According to DFT-PBEsol, TaIr2 (space group Cmmm) has a unit cell volume (Z = 4) of 180.6 Å³.
At the DFT-PBEsol level, La3AuAl3Si2 (space group P-62m) shows a unit cell volume (9 atoms) of 198.0 Å³.